Task: estimate the r²SCAN+rVV10 result for amorphous Si21C48N23H8 (mass density 2.796 g cm⁻³) (remark: a learned potential made the glass).
Answer: Young's modulus 275.789 GPa, mean coordination 3.324, mean bond length 1.617 Å, formation energy -0.156 eV/atom and pressure 7.350 GPa